Calculated properties

DFT (r2SCAN) run on Zr₄InN₃ (P6₃/mmc), species: N2 finished: mean energy to give off all its N2 = 7.69 eV per molecule, mass that it can give off as N2 = 8.1 %